Au2Sn3 (space group P63/mmc), (0001) surface, 6.6 Å film
functional: DFT-r2SCAN
work function: 4.1 eV

orthorhombic BrFOPb2 (space group Cmme)
functional: DFT-r2SCAN
nearest neighbours (Pb–O): 2.33 Å
nearest neighbours (Pb–F): 2.54 Å
nearest neighbours (Pb–Br): 3.29 Å

A15 V3Au (space group Pm-3n), +1.2% biaxial strain in the (001) plane
functional: MACE-MPA-0 (machine-learned potential)
remark: without LO-TO splitting
highest zone-center phonon: 206 cm⁻¹

SrMn(BO3)2 (space group R-3), at 600 K
functional: r2SCAN+U
frequency below which heat is carried in 100 nm grains (50%): 93 cm-1
frequency below which heat is carried in 100 nm grains (90%): 377 cm-1

VTiWSi6 (space group P2), on the lattice of ZrTiWSi6
functional: DFT-r2SCAN
electron-phonon coupling constant λ: 0.507
electrons' mean free path at 300 K: 4.683 nm

Fe3B2 (space group Immm)
functional: DFT-r2SCAN
elastic constant (C44): 60.6 GPa
elastic constant (C55): 203 GPa
elastic constant (C66): 190 GPa

orthorhombic MgMnO3 (space group Pnma), calculated at 600 K
functional: r2SCAN+U
cubic forces at classical thermal displacements percent of harmonic: 19
four phonon percent of heat carrying phonons scattering: 21
tunnelling percent of conductivity: 29

amorphous titanium lanthanum niobium oxide (La/(Ti+La+Nb) = 0.32, Nb/(Ti+La+Nb) = 0.2)
functional: r2SCAN+rVV10
remark: a learned potential made the glass; this method failed its lab check; its conductivities tend to be low
Allen-Feldman thermal conductivity (100 K): 0.412 W/(m K)
Allen-Feldman thermal conductivity (150 K): 0.573 W/(m K)
Allen-Feldman thermal conductivity (200 K): 0.691 W/(m K)
Allen-Feldman thermal conductivity (250 K): 0.775 W/(m K)
Allen-Feldman thermal conductivity (400 K): 0.914 W/(m K)
Allen-Feldman thermal conductivity (500 K): 0.958 W/(m K)

monoclinic HfSeTe3V (space group Pm), in the HfNbSeTe3 lattice
functional: PBEsol+DMFT
largest lasting moment of a d shell in the paramagnet: 1.523 μB
largest instantaneous moment of a d shell: 2.295 μB
mass enhancement of the quasiparticles: 2.688

trigonal Ag3BaSb2 (space group P-3m1)
functional: r2SCAN+rVV10
states at Fermi level with spin-orbit coupling: 0.48 per eV per atom

monoclinic hafnium oxide, oxygen interstitial adjacent to a titanium atom occupying a hafnium lattice site
functional: DFT-HSE06
remark: shallow levels aren't counted
highest stable charge: 2 e
lowest stable charge: -4 e

orthorhombic La3NbO7(2 0 1) surface (space group Cmcm)
functional: DFT-r2SCAN
surface energy: 1.1 J/m²